Computed values

compound	symmetry	theory	remark	result	observed
HfTi2O	Cmmm, orthorhombic	DFT (r2SCAN)	-	mass density 8.31 g/cm^3; E_hull (compound itself excluded from the hull) -45 meV per atom; atomization energy per atom 6.20 eV atom⁻¹; DOS(E_F) 0.48 per eV per atom	-
Ru2CoNiAl4	P4mm, tetragonal	DFT (r2SCAN)	-	mass density 7.125 g/cm^3; average nearest-neighbor distance 2.512 Å; length of lattice vector a 2.942 Å; average Ru-site bond length (14 nearest neighbors) 2.722 Å	-
Ca6Mg21Si2	R3m, rhombohedral	DFT (r2SCAN)	-	mass density 1.82 g/cm^3; E_hull (compound itself excluded from the hull) 83 meV per atom; atomization energy per atom 2.07 eV atom⁻¹; DOS(E_F) 0.48 per eV per atom	-
In8Sn	I4/mmm	DFT (r2SCAN)	-	mass density 7.25 g/cm^3; atomization energy per atom 2.48 eV atom⁻¹; DOS(E_F) 0.38 per eV per atom	-
Fe2PtO5	C2/c, monoclinic	r2SCAN+U	-	mass density 7.48 g/cm^3; E_hull (compound itself excluded from the hull) 8 meV per atom	-
Pb2V3O9	Cc, monoclinic	r2SCAN+U	-	mass density 6.17 g/cm^3; E_hull (compound itself excluded from the hull) 5 meV per atom	-
GeBPO5	P2_1/c, monoclinic	r2SCAN+rVV10	-	mass density 3.51 g/cm^3; E_hull (compound itself excluded from the hull) 71 meV per atom; atomization energy per atom 5.69 eV atom⁻¹	-
BiAuMo2O8	C2/m, monoclinic	r2SCAN+rVV10	-	mass density 7.58 g/cm^3; E_hull (compound itself excluded from the hull) 58 meV per atom; atomization energy per atom 5.11 eV atom⁻¹	-
amorphous GeSbSe (atomic ratio Ge:Sb:Se = 12:12:76)	-	a learned potential	-	ρ 4.405 g/cm^3; atomic density 31.831 atoms/nm³	-
CoB	Cmcm	DFT (r2SCAN)	-	mass density 7.58 g/cm^3; atomization energy per atom 5.73 eV atom⁻¹; DOS(E_F) 0.299 per eV per atom	CoB (Pnma): density 7.25 g/cm³ (291 K)
Mo9Si	P-1	DFT (r2SCAN)	-	mass density 9.66 g/cm^3; E_hull (compound itself excluded from the hull) 130 meV per atom; atomization energy per atom 5.54 eV atom⁻¹; DOS(E_F) 0.57 per eV per atom	-
BaSrCeBiO6	P-1, triclinic	r2SCAN+rVV10	-	mass density 6.86 g/cm^3; E_hull (compound itself excluded from the hull) 39 meV per atom; atomization energy per atom 5.56 eV atom⁻¹	-
ZnIn2O2F4	P4_2/mnm, tetragonal	r2SCAN+rVV10	-	mass density 5.86 g/cm^3; E_hull (compound itself excluded from the hull) 92 meV per atom; atomization energy per atom 4.15 eV atom⁻¹	-
amorphous Zn54Ge20Sn18In8 oxide	-	r2SCAN+rVV10	a learned potential made the glass	ρ 5.723 g/cm^3; modulus of elasticity 97.033 GPa; average cation coordination number 4.797; mean bond length ⟨d⟩ 1.990 Å; formation energy -1.684 eV atom⁻¹	-
CaSn(CO3)2	P21	DFT (r2SCAN)	-	mass density 3.64 g/cm^3; E_hull (compound itself excluded from the hull) 104 meV per atom; atomization energy per atom 5.64 eV atom⁻¹	-
RbAuPo	P6_3/mmc, hexagonal	r2SCAN+rVV10	-	mass density 7.77 g/cm^3; E_hull (compound itself excluded from the hull) -3 meV per atom; atomization energy per atom 2.97 eV atom⁻¹; DOS(E_F) 0.05 per eV per atom	-